Simulation summary

Crystal & Space group & Theory & Remark & Result \\
\hline
ZrCdK₂O₄ & P2/m, monoclinic & r2SCAN & - & convex hull distance ΔE_hull 14 meV atom⁻¹; cohesive energy of the solid 4.80 eV atom⁻¹; mass density 4.82 g/cm^3 \\
RaAg2SnSe4 & I222 & r²SCAN+rVV10 & - & convex hull distance ΔE_hull 0.0 meV atom⁻¹; cohesive energy of the solid 3.63 eV atom⁻¹; mass density 6.32 g/cm^3; formation enthalpy with spin-orbit coupling -0.841 eV atom⁻¹ \\
PtGe₃P₂ & P1, triclinic & r2SCAN & - & convex hull distance ΔE_hull 81 meV atom⁻¹; cohesive energy of the solid 4.33 eV atom⁻¹; mass density 7.08 g/cm^3; formation enthalpy with spin-orbit coupling -0.313 eV atom⁻¹ \\
Eu₂BN₂Br & R3̄m, rhombohedral & r2SCAN & - & convex hull distance ΔE_hull 0.0 meV atom⁻¹; cohesive energy of the solid 5.17 eV atom⁻¹; mass density 5.64 g/cm^3 \\
CoCaF₆ & R3̄, rhombohedral & r²SCAN+U & - & convex hull distance ΔE_hull 0.0 meV atom⁻¹; mass density 3.37 g/cm^3 \\
CdPb₃I₂Cl₆ & C2/m, monoclinic & r²SCAN+rVV10 & - & convex hull distance ΔE_hull 90 meV atom⁻¹; cohesive energy of the solid 2.97 eV atom⁻¹; mass density 5.03 g/cm^3; formation enthalpy with spin-orbit coupling -1.113 eV atom⁻¹ \\
Ac₂NdNa₃Se₆ & C2/m, monoclinic & r²SCAN+rVV10 & 4f levels left out & convex hull distance ΔE_hull 7 meV atom⁻¹; mass density 5.45 g/cm^3; formation enthalpy with spin-orbit coupling -1.967 eV atom⁻¹ \\
Hg₂BiLiS₄ & I4̄2m, tetragonal & r²SCAN+rVV10 & - & convex hull distance ΔE_hull 108 meV atom⁻¹; cohesive energy of the solid 2.69 eV atom⁻¹; mass density 6.04 g/cm^3; formation enthalpy with spin-orbit coupling -0.417 eV atom⁻¹ \\
RaKPS₄ & Pnma, orthorhombic & r²SCAN+rVV10 & - & convex hull distance ΔE_hull 6 meV atom⁻¹; cohesive energy of the solid 4.00 eV atom⁻¹; mass density 3.47 g/cm^3; formation enthalpy with spin-orbit coupling -1.365 eV atom⁻¹ \\
C₇H₆ClNO₄S & P1̄, triclinic & r²SCAN+rVV10 & - & convex hull distance ΔE_hull 441 meV atom⁻¹; cohesive energy of the solid 4.67 eV atom⁻¹; mass density 1.84 g/cm^3 \\
SnMnSr₃O₇ & I4mm, tetragonal & r²SCAN+U & - & convex hull distance ΔE_hull 47 meV atom⁻¹; mass density 5.75 g/cm^3; formation enthalpy with spin-orbit coupling -2.621 eV atom⁻¹ \\
Ca2PbHgCl8 & P2/m & r²SCAN+rVV10 & - & convex hull distance ΔE_hull 47 meV atom⁻¹; cohesive energy of the solid 3.50 eV atom⁻¹; mass density 3.83 g/cm^3; formation enthalpy with spin-orbit coupling -1.904 eV atom⁻¹ \\
C₂₆H₃₂N₂O₈ & P1̄, triclinic & r²SCAN+rVV10 & - & convex hull distance ΔE_hull 170 meV atom⁻¹; cohesive energy of the solid 4.82 eV atom⁻¹; mass density 1.45 g/cm^3 \\
CeLaSe₃ & Pnma, orthorhombic & r²SCAN+rVV10 & - & convex hull distance ΔE_hull 0.0 meV atom⁻¹; cohesive energy of the solid 5.63 eV atom⁻¹; mass density 6.22 g/cm^3 \\
Rb2CuBr2Cl2 & Cmce & r²SCAN+U+rVV10 & - & convex hull distance ΔE_hull 0.0 meV atom⁻¹; mass density 3.74 g/cm^3 \\
UNaSiO₅ & C2/c, monoclinic & r²SCAN+U & - & convex hull distance ΔE_hull 0.0 meV atom⁻¹; mass density 5.43 g/cm^3 \\